Task: estimate the r²SCAN result for TiVMoCo [F-43m].
Answer: interband ε2 (3 eV) 26 and interband ε2 (5 eV) 13

Q: What does r²SCAN give for DyPd2Si [Pnma, orthorhombic]?
A: The electrons per atom (filled shells, Dy 5d) is 2.0, the band centre from the Fermi level (filled shells, Dy 5d) is -2.95 eV, the electrons per atom (filled shells, Pd 4d) is 9.3, the band centre from the Fermi level (filled shells, Pd 4d) is -3.77 eV, the electrons per atom (filled shells, Si 3p) is 3.0 and the band centre from the Fermi level (filled shells, Si 3p) is -3.63 eV.

Task: estimate the PET-OMAD-S (machine-learned potential) result for SbAsBi6 [R3m].
Answer: lowest optical phonon at the zone centre (negative if imaginary) 27.23 cm⁻¹

Q: What does r²SCAN give for YNiRu2C [P4/mmm, tetragonal]?
A: The net moment is 0.2 μB/atom.

Q: What does r²SCAN give for BaCu3Ge2 [C2/m]?
A: The mean Bader charge (Ba) is 1.22 e, the mean Bader charge (Cu) is -0.08 e and the mean Bader charge (Ge) is -0.49 e.

Q: What does r²SCAN give for Zr3NiPt2Ga2Al [Amm2, orthorhombic]?
A: The interband ε2 (0.5 eV) is 6.0, the interband ε2 (0.75 eV) is 22, the interband ε2 (1 eV) is 32, the interband ε2 (1.25 eV) is 31, the interband ε2 (1.5 eV) is 29 and the interband ε2 (2 eV) is 26.

Task: estimate the r²SCAN result for Er4Os7Ge6 [Im-3m, cubic].
Answer: colour CIELAB (L*) 73, colour CIELAB (a*) -2, colour CIELAB (b*) 3 and colour CIELAB (C*) 3

Task: estimate the r²SCAN result for Ni3PtSi4 [P21/m, monoclinic].
Answer: thermal expansion at 300 K (a) 11.5 ppm/K, thermal expansion at 300 K (b) 1.4 ppm/K and thermal expansion at 300 K (c) 15.1 ppm/K

Q: What does r²SCAN give for K4Cu3O6 [C2/m, monoclinic]?
A: The Curie Weiss temperature is 103 K.

Task: estimate the r²SCAN+U result for V2OF4 [C2/c, monoclinic] (for T = 600 K).
Answer: frequency below which heat is carried in 100 nm grains (50%) 83 cm-1 and frequency below which heat is carried in 100 nm grains (90%) 275 cm-1

Task: estimate the r²SCAN result for YbCuPb [P63/mmc, hexagonal].
Answer: states at the Fermi level per eV per atom of its element (Yb 5d) 0.43, states at the Fermi level per eV per atom of its element (Yb 4f) 1.18, states at the Fermi level per eV per atom of its element (Cu 3d) 0.13, states at the Fermi level per eV per atom of its element (Pb 6s) 0.013 and states at the Fermi level per eV per atom of its element (Pb 6p) 0.57

Q: What does HSE06 give for the point defect N(P) in zinc-blende gallium monophosphide (remark: at or just beyond a band edge in HSE06)?
A: The transition level above valence band (0/-1) is 2.28 eV and the transition level below conduction band (0/-1) is -0.05 eV.
In experiments on GaP (F-43m), the defect level below the conduction band is 0.01 eV (for N, isoelectronic trap (acceptor-like), N on P site).

Task: estimate the r²SCAN result for SiO2 [I-43m].
Answer: electron density of states mass 0.62 m_e, effective density of conduction states at 300 K 1.2e+19 per cm³, distance to the next conduction band 2.98 eV, hole mass 15 m_e, hole density of states mass 18 m_e and effective density of valence states at 300 K 1.9e+21 per cm³

Q: What does r²SCAN+rVV10 shifted to the HSE06 gap give for monoclinic silicon monoarsenide?
A: The refractive index at long wavelengths is 3.16, the electronic permittivity is 9.95, the refractive index at 589 nm is 3.59, the birefringence at long wavelengths is 0.217, the birefringence at 589 nm is 0.141 and the onset of direct absorption at 1 per μm is 2.13 eV.

Task: estimate the LDA result for Hf5Pd [P4/mmm].
Answer: volume 20 Å³/atom

Task: estimate the r²SCAN result for Y2In2Se3S3 [P1].
Answer: mean distance from S to its 4 nearest neighbours 2.746 Å